Computed values

Compound & Symmetry & Method & Result \\
\hline
rocksalt indium monoarsenide & - & MACE-MPA-0 (machine-learned potential) & volume of the conventional unit cell (8 atoms) 187.2 Å³; volume per atom 23.40 Å³ \\
Nb3Ra2KO10 & P1 & hybrid DFT (HSE06) & unit cell volume 238.4 Å³; number of atoms in the cell 16 \\
BeLiH3 & P21 & DFT (r2SCAN) & cell volume V 85.70 Å³; number of atoms in the cell 10 \\
Co5Pd4Fe4 & I4/m & PET-OMat-S (machine-learned potential) & conventional cell volume 330.5 Å³; number of formula units Z 2; volume per atom 12.71 Å³ \\
ilmenite-type NiMnO3 & R-3 & r2SCAN+U & volume of the unit cell (hexagonal axes, 30 atoms) 284.1 Å³ \\
Zr3Ge & Pm-3n & PET-OMat-S (machine-learned potential) & conventional cell volume (Z = 2) 165.4 Å³; volume per atom 20.67 Å³ \\
Cu2ZnO4 & Fd-3m & SevenNet-l3i5 (machine-learned potential) & conventional cell volume 592.5 Å³; number of formula units Z 8; volume per atom 10.58 Å³ \\
luzonite-type In0.75Ga0.25As & P-43m & MACE-MPA-0 (machine-learned potential) & conventional cell volume (8 atoms) 225.8 Å³ \\
Sc2AsSe & C2/m & DFT-PBEsol & unit cell volume (8 atoms) 158.3 Å³ \\
TaW2NbSi5 & Cm & DFT (r2SCAN) & volume of the conventional unit cell 267.2 Å³; number of formula units Z 2; volume per atom 14.84 Å³ \\
W5MoN6 & P-6m2 & DFT-PBEsol & unit cell volume 120.5 Å³; number of atoms in the cell 12 \\
lutetium orthotantalate (LuTaO4) & I41/a & DFT (r2SCAN) & conventional cell volume (24 atoms) 284.4 Å³; volume per atom 11.85 Å³ \\
DyPd2Pb & Fm-3m & PBEsol+U & unit-cell volume (16 atoms) 311.3 Å³ \\
BiAuCa2 & P21/m & DFT-PBE & cell volume 232.4 Å³; number of atoms in the cell 8 \\
InZr2As & R3m & mBEEF & volume of the conventional unit cell (hexagonal axes) 265.6 Å³; number of formula units Z 3 \\
Cu3AsTe4 & I-42m & DFT (r2SCAN) & unit-cell volume (Z = 2) 423.8 Å³ \\